Calculated properties

Co9B2Si4 (I-42m, #121), V_{Co}^0 center (4-fold site), 30-atom simulation cell, with respect to the elemental phases by r2SCAN+rVV10 (remark: doubtful: it includes the strain energy of another functional's geometry) -> defect formation energy 1.52 eV
TiTa8N (P4/nmm) by a learned potential, on slabs that it relaxed and DFT didn't -> mean surface energy of the equilibrium shape, from slabs that a learned potential relaxed and DFT didn't 2.57 J/m², share of the equilibrium shape on its main form of face, from slabs that a learned potential relaxed and DFT didn't 27 %, flatness of the equilibrium shape, from slabs that a learned potential relaxed and DFT didn't 1.21, elongation of the equilibrium shape, from slabs that a learned potential relaxed and DFT didn't 1, sphericity of the equilibrium shape, from slabs that a learned potential relaxed and DFT didn't 0.93
NaAg4Br5 (I4/mmm, #139), +1.6% biaxial strain in (001), no Poisson relaxation by r²SCAN -> lowest optical phonon at the zone centre (negative if imaginary) 21.65 cm⁻¹
CsGaMo2O8 (P-3m1, #164) by r²SCAN -> energy above hull 0.0 meV/atom, cohesive energy 5.31 eV/atom, density 3.88 g/cm³
CaCdZn2O4 (P3m1) by MACE-MPA-0 (machine-learned potential) -> lowest optical phonon at the zone centre (negative if imaginary) 36.99 cm⁻¹
NiAs-type cobalt monoarsenide by r²SCAN -> nearest neighbours (Co–As) 2.39 Å
BaSrCa4SeTe5 (Cm, #8), 1/1 superlattice by r²SCAN -> calculated band gap 1.95 eV
K4NaNp3O12 (Im-3m, #229) by HSE06 -> calculated band gap 2.95 eV
chalcopyrite magnesium silicon arsenide, H_{i} center by DD-RSH-CAM -> transition level above valence band (+1/-1) 1.28 eV, transition level below conduction band (+1/-1) 0.65 eV
Engel's salt (KMgH9C2O10) by r²SCAN -> nearest neighbours (H–O) 0.98 Å, nearest neighbours (C–O) 1.27 Å, nearest neighbours (Mg–O) 2.06 Å, nearest neighbours (K–O) 2.85 Å
Pt2Al3Si (Cmc21) by r²SCAN -> energy of formation -0.79 eV/atom
Sc2PdSi (Amm2, #38) by r²SCAN -> unscreened plasma energy of free electrons 3.41 eV, least unscreened plasma energy over polarisations 1.82 eV, lowest plasmon 14.19 eV, sunlight absorbed by an opaque piece 45 %, daylight through a 10 nm film 27 %, width of hyperbolic range 0.27 eV
Hg3ZnSe3Te (R3m, #160) by HSE06 -> hole mass (harmonic mean over directions) 0.111 m_e
SrPdRhO6 (P312, #149) by r²SCAN -> energy of formation -1.16 eV/atom
Mo2CoP (Amm2, #38), cell parameters taken from Ta2CoP by vdW-DF-cx -> density of states within about 0.2 eV of the Fermi level 0.418 states/eV per atom, mean Fermi velocity 2.275 10⁵ m/s
La2MgHf (P4/mmm, #123) by r²SCAN -> unscreened plasma energy of free electrons 3.95 eV, least unscreened plasma energy over polarisations 2.99 eV, lowest plasmon 11.48 eV, plasmonic quality −ε1/ε2 at 633 nm 0.68, sunlight absorbed by an opaque piece 32 %, daylight through a 10 nm film 22 %
rutile nickelous fluoride (P42/mnm, #136) by vdW-DF2 -> spin moment of Ni 1.63 μB; vs measured: ordered moment = 2 μB (rutile, for Ni)
K2MgH4 (I4/mmm, #139), Na_{K} center, Δμ from equilibrium with the host's decomposition products by r2SCAN with HSE06 band edges -> formation energy with Fermi level at valence band top (charge +2) -1.82 eV, formation energy with Fermi level at valence band top (charge 0) 0.35 eV, formation energy with Fermi level at valence band top (charge -1) 4.82 eV, formation energy with Fermi level at valence band top (charge -2) 10.18 eV
NaAuF6 (R-3, #148) by r²SCAN -> electron mass (in the ab plane) 19 m_e, electron mass (along c) 17 m_e
Hf5VPd4 (Cmmm, #65) by PBEsol -> bulk modulus 140 GPa
Y4Ru3Zn (P4/mmm, #123) by r²SCAN -> phonon-limited resistivity at 300 K 13.0 μΩ cm
Cs2SrPbBi2 (P-4m2, #115) by HSE06 -> density of states within about 0.2 eV of the Fermi level 0.211 states/eV per atom, shear modulus (Hill average) 4.81 GPa, Young's modulus (Hill average) 13.05 GPa, elastic constant C11 23.65 GPa, elastic constant C12 10.60 GPa, elastic constant C13 11.76 GPa
LaFePdSi2 (I-4m2, #119) by r²SCAN -> states at the Fermi level 0.42 per eV per atom
SrRh2Sb2 (C2/m, #12), Sb-121 Mossbauer data by r²SCAN -> isomer shift against InSb (Sb) 0.93 mm/s, quadrupole coupling (Sb) -10.14 mm/s, field gradient Vzz (Sb) 23.1 ×10²¹ V/m², field gradient's asymmetry (Sb) 0.12